DFT results

Crystal & Space group & Functional & Result \\
\hline
hexagonal V₂ScN₂Br & P6̄m2, #187 & SevenNet-l3i5 (machine-learned potential) & unit cell volume (Z = 1) 83.09 Å³ \\
rhombohedral Li₂TaNbO₆ (lithium tantalum niobium oxide) & R3, #146 & r2SCAN meta-GGA & unit cell volume (hexagonal axes, 30 atoms) 316.2 Å³ \\
trigonal Zn₇MgS₆O₂ & P3m1, #156 & DFT-LDA & unit cell volume 272.7 Å³; number of formula units Z 1 \\
Zn8S7Se & P3m1 & MACE-MPA-0 (machine-learned potential) & unit cell volume 330.3 Å³; number of formula units Z 1 \\
B1 AlN & - & DFT (PBEsol) & unit cell volume 66.36 Å³; number of formula units Z 4 \\
monoclinic Tl₇Sn₃ intermetallic & C2/m, #12 & HSE06 hybrid DFT & unit cell volume 588.5 Å³; number of atoms in the cell 20 \\
tetragonal InCuGeS₄ & I4̄, #82 & r2SCAN meta-GGA & unit cell volume 313.0 Å³; number of formula units Z 2; volume per atom 22.36 Å³ \\
CsCdP & P-6m2 & PET-OMAD-S (machine-learned potential) & unit cell volume 95.19 Å³; number of formula units Z 1; volume per atom 31.73 Å³ \\
half-Heusler SnAuSc & F4̄3m, #216 & DFT (PBEsol) & unit cell volume (12 atoms) 263.9 Å³ \\
NaCrP2S7 & C2 & DFT (PBE) & unit cell volume 548.1 Å³; number of atoms in the cell 22; volume per atom 24.91 Å³ \\
trigonal Pt₂RhTe₄ (platinum rhodium telluride) & P3̄m1, #164 & r²SCAN+rVV10 & unit cell volume 156.5 Å³; number of atoms in the cell 7; volume per atom 22.35 Å³ \\
monoclinic Ti₈ON₃ & C2/m, #12 & r2SCAN meta-GGA & unit cell volume 294.5 Å³; number of formula units Z 2 \\
V5Ir & Cmmm & PET-MAD-S 1.6 (machine-learned potential) & unit cell volume 159.5 Å³; number of formula units Z 2 \\
tetragonal Cs₂LiCdF₆ (cesium lithium cadmium fluoride) & I4/mmm, #139 & N12 & unit cell volume (Z = 2) 325.7 Å³ \\
hexagonal YSc₄N₅ (yttrium scandium nitride) & P6₃/mmc, #194 & r2SCAN meta-GGA & unit cell volume 284.4 Å³; number of formula units Z 2 \\
monoclinic HgCd₂MgSSe₃ & Pm, #6 & DFT-LDA & unit cell volume 206.4 Å³; number of formula units Z 1 \\
four-layer hexagonal RuBaO₃ & - & SevenNet-l3i5 (machine-learned potential) & unit cell volume 282.2 Å³; number of atoms in the cell 20 \\
monoclinic Ca₃AcTi₄O₁₂ (calcium actinium titanium oxide) & Pm, #6 & r²SCAN+U & unit cell volume 233.8 Å³; number of atoms in the cell 20 \\
α-quartz SiO₂ & P3₂21, #154 & DFT (PBEsol) & unit cell volume 116.1 Å³; number of atoms in the cell 9 \\
monoclinic NiRu₃Al₃ intermetallic & Cm, #8 & DFT (PBEsol) & unit cell volume 181.6 Å³; number of atoms in the cell 14 \\
tetragonal CuAg₂SiTe₄ & I4̄2m, #121 & PET-OMAD-S (machine-learned potential) & unit cell volume 447.9 Å³; number of formula units Z 2 \\
Sn4TeSe3 & Pm-3m & mBEEF & unit cell volume 225.3 Å³; number of atoms in the cell 8 \\
MgZnO2 & P3m1 & PBE+D3 & unit cell volume 48.70 Å³; number of atoms in the cell 4 \\
tetragonal Mo₂NiP (molybdenum nickel phosphide) & I4̄2m, #121 & r2SCAN meta-GGA & unit cell volume 428.2 Å³; number of atoms in the cell 32; volume per atom 13.38 Å³ \\
G-phase Ni₁₆Ti₆Ge₇ & - & r2SCAN meta-GGA & unit cell volume 1440 Å³; number of atoms in the cell 116; volume per atom 12.41 Å³ \\
trigonal RbAu₃O₂ (rubidium gold oxide) & P3̄m1, #164 & DFT (PBE) & unit cell volume 161.6 Å³; number of atoms in the cell 6; volume per atom 26.94 Å³ \\
NiTiSb & F-43m & DFT (PBEsol) & unit cell volume 202.4 Å³; number of atoms in the cell 12 \\
orthorhombic NaGe₂N₃ & Cmc2₁, #36 & r²SCAN+rVV10 & unit cell volume (24 atoms) 290.4 Å³ \\
spinel Cr₂CdSe₄ & Fd3̄m, #227 & r2SCAN meta-GGA & unit cell volume 1263 Å³; number of formula units Z 8; volume per atom 22.56 Å³ \\
rhombohedral Ta₂RuAl₃ intermetallic & R3̄m, #166 & LAK & unit cell volume (hexagonal axes, Z = 3) 281.5 Å³; volume per atom 15.64 Å³ \\
orthorhombic Eu₂Pd₃ intermetallic & Immm, #71 & DFT (PBEsol) & unit cell volume 212.0 Å³; number of formula units Z 2; volume per atom 21.20 Å³ \\
monoclinic Y₃CoBi intermetallic & P2₁/m, #11 & r²SCAN+rVV10 & unit cell volume (10 atoms) 258.7 Å³ \\